DFT results

GaP(110) grown on ZnSe(110) by r²SCAN+rVV10 with HSE06 band edges (remark: this method missed its lab check) => conduction-band edge of the film above that of the substrate 0.27 eV